Simulation summary

Ga₅Al₃Se₇S in P3m1, at 1 GPa by HSE06+D3 => ΔV/V0 -3.946 %
In2Al5P3As4 in R3m, at 3 GPa by DFT-r2SCAN => ΔV/V0 -3.610 %
Sn₄SSeTe₂ in R3̄m, at 1.5 GPa by DFT-r2SCAN => ΔV/V0 -2.844 %